First-principles data

| crystal | space group | case | functional | static dielectric constant κ |
|---|---|---|---|---|
| Be1 Ge1 K2 Te4 | I4̄ | ε_biax = +2% in the (001) plane | r2SCAN meta-GGA | 12.6 |
| La1 Rb2 Te4 Y1 | P2/m | - | r2SCAN meta-GGA | 11.7 |